DFT results

## Li2CeCoH8 (lithium cerium cobalt hydride) (P-3m1, #164)
r2SCAN meta-GGA results
mean Bader charge (Li): 0.88 e
mean Bader charge (Ce): 1.92 e
mean Bader charge (Co): 0.26 e
mean Bader charge (H): -0.49 e

## CsCdPuCl6 (Imma)
r²SCAN+U results
mean Bader charge (Cs): 0.93 e
mean Bader charge (Cd): 1.25 e
mean Bader charge (Pu): 2.08 e
mean Bader charge (Cl): -0.71 e

## C10H12IN3O (P-1)
r²SCAN+rVV10 results
mean Bader charge (C): 0.30 e
mean Bader charge (H): 0.25 e
mean Bader charge (O): -1.25 e
mean Bader charge (N): -1.36 e
mean Bader charge (I): -0.70 e

## Fe2ScF9 (iron scandium fluoride) (P-3m1, #164)
r²SCAN+U results
mean Bader charge (Fe): 2.20 e
mean Bader charge (Sc): 2.29 e
mean Bader charge (F): -0.74 e

## CoRu3As8 (P2/m)
r2SCAN meta-GGA results
mean Bader charge (Co): 0.19 e
mean Bader charge (Ru): 0.03 e
mean Bader charge (As): -0.04 e

## PaSiB (P-6m2, #187)
r2SCAN meta-GGA results
mean Bader charge (Pa): 1.40 e
mean Bader charge (Si): 0.66 e
mean Bader charge (B): -2.06 e

## Zn2InF8 (zinc indium fluoride) (P-1, #2)
r²SCAN+rVV10 results
mean Bader charge (Zn): 1.65 e
mean Bader charge (In): 2.22 e
mean Bader charge (F): -0.69 e

## rubidium hexafluorobromate (R-3, #148)
r2SCAN meta-GGA results
mean Bader charge (Rb): 0.94 e
mean Bader charge (Br): 2.42 e
mean Bader charge (F): -0.56 e

## Na2TlCeBr6 (sodium thallium cerium bromide) (R3, #146)
r²SCAN+U results
mean Bader charge (Na): 0.88 e
mean Bader charge (Tl): 0.72 e
mean Bader charge (Ce): 2.00 e
mean Bader charge (Br): -0.75 e

## intermetallic Nb14PdPt (Cmmm, #65)
r2SCAN meta-GGA results
mean Bader charge (Nb): 0.21 e
mean Bader charge (Pd): -1.24 e
mean Bader charge (Pt): -1.77 e

## intermetallic Ba2AgAu6Sn (C2/m, #12)
r2SCAN meta-GGA results
mean Bader charge (Ba): 1.42 e
mean Bader charge (Ag): 0.01 e
mean Bader charge (Au): -0.55 e
mean Bader charge (Sn): 0.43 e

## intermetallic Y3RhIn2Al3 (P-62m, #189)
r2SCAN meta-GGA results
mean Bader charge (Y): 1.59 e
mean Bader charge (Rh): -2.95 e
mean Bader charge (In): -1.79 e
mean Bader charge (Al): 0.59 e

## CuBr2·4H2O (P21/c)
r²SCAN+U+rVV10 results
mean Bader charge (Cu): 1.05 e
mean Bader charge (O): -1.25 e
mean Bader charge (H): 0.64 e
mean Bader charge (Br): -0.59 e

## C10H10Br2Cl4N2O2U (C2/m, #12)
r²SCAN+rVV10 results
mean Bader charge (N): -1.36 e
mean Bader charge (H): 0.23 e
mean Bader charge (U): 2.87 e
mean Bader charge (C): 0.20 e
mean Bader charge (O): -0.93 e
mean Bader charge (Br): 0.04 e

## AlTa(PO4)2(SO4) (Cc, #9)
r2SCAN meta-GGA results
mean Bader charge (Al): 2.64 e
mean Bader charge (Ta): 3.15 e
mean Bader charge (P): 3.93 e
mean Bader charge (S): 4.19 e
mean Bader charge (O): -1.49 e

## Ga3O3N (Pm, #6)
r2SCAN meta-GGA results
mean Bader charge (Ga): 1.88 e
mean Bader charge (O): -1.33 e
mean Bader charge (N): -1.66 e

## alpha′-calcium borohydride
r2SCAN meta-GGA results
mean Bader charge (Ca): 1.63 e
mean Bader charge (B): 1.79 e
mean Bader charge (H): -0.65 e

## GdOs2CP (Cmcm, #63)
r2SCAN meta-GGA results
mean Bader charge (Gd): 1.71 e
mean Bader charge (Os): -0.04 e
mean Bader charge (C): -1.18 e
mean Bader charge (P): -0.45 e

## intermetallic ScHfRu2 (P4/mmm, #123)
r2SCAN meta-GGA results
mean Bader charge (Sc): 1.51 e
mean Bader charge (Hf): 1.53 e
mean Bader charge (Ru): -1.52 e

## intermetallic Mg4Ga2Al5 (P2/m, #10)
r2SCAN meta-GGA results
mean Bader charge (Mg): 1.53 e
mean Bader charge (Ga): -1.33 e
mean Bader charge (Al): -0.70 e

## intermetallic Sr2CuZn2 (C2/m, #12)
r2SCAN meta-GGA results
mean Bader charge (Sr): 1.29 e
mean Bader charge (Cu): -0.86 e
mean Bader charge (Zn): -0.86 e

## K4U3ZrS8 (R-3m)
r²SCAN+rVV10 results
mean Bader charge (K): 0.79 e
mean Bader charge (U): 1.90 e
mean Bader charge (Zr): 1.95 e
mean Bader charge (S): -1.35 e

## BaTiSe2S (P4/mmm)
r²SCAN+rVV10 results
mean Bader charge (Ba): 1.51 e
mean Bader charge (Ti): 1.78 e
mean Bader charge (Se): -1.09 e
mean Bader charge (S): -1.11 e

## KAuTe2 (P4/mbm)
r²SCAN+rVV10 results
mean Bader charge (K): 0.80 e
mean Bader charge (Au): -0.28 e
mean Bader charge (Te): -0.26 e